We ran r2SCAN+U+rVV10 on monoclinic Al2Cl8Co (space group C2/c) and found that its E_above_hull is 28 meV/atom and its calculated density is 2.42 g/cc.